Simulation summary

formula & symmetry & system & functional & lowest zone-centre optic mode frequency (negative when imaginary) [cm^-1] & average high-frequency dielectric constant & n∞ (orientational average) & signed birefringence (nε − nω) \\
\hline
MgBa2F6 & I4/mmm & biaxially strained by +1.5% in the (001) plane & PBEsol & 67.25 & 2.547 & 1.596 & -0.017 \\